Calculated properties

According to r²SCAN, SnTiY in P4/nmm has a field gradient Vzz (Sn) of 1.65 ×10²¹ V/m² and a field gradient's asymmetry (Sn) of 0.00.

At the r2SCAN+U level, EuCaH$_2$Br$_2$ in P4mm shows a mean spins with what they induce (Eu) of 6.99 μB.

According to r2SCAN with HSE06 band edges, a substitutional Al impurity at the Ge site in GeAs$_2$O$_4$ in P2$_1$/c (Δμ at the growth limit of lowest defect ΔH$_f$) has a formation energy with Fermi level at valence band top (charge 0) of 1.83 eV and a formation energy with Fermi level at valence band top (charge -1) of 5.93 eV.

At the r²SCAN level, MoWSi$_4$ in C2/m shows a bulk modulus of 227 GPa.